Simulation summary

AgZn<sub>4</sub>Al (space group #15) was studied in r2SCAN, where its energy above the convex hull equals 50 meV per atom, its cohesive energy equals 2.04 eV atom⁻¹, its total density of states (TDOS) at E<sub>F</sub> equals 0.21 per eV per atom, its unrenormalised electronic heat capacity coefficient equals 2.94 mJ/(mol K²) and its density equals 7.12 g/cc.
Li<sub>4</sub>Au<sub>2</sub>InAl (space group #115) was studied in r2SCAN, where its energy above the convex hull equals 0.0 meV per atom, its cohesive energy equals 2.92 eV atom⁻¹, its total density of states (TDOS) at E<sub>F</sub> equals 0.29 per eV per atom, its unrenormalised electronic heat capacity coefficient equals 5.52 mJ/(mol K²), its density equals 7.38 g/cc and its formation energy per atom including spin-orbit coupling equals -0.542 eV atom⁻¹.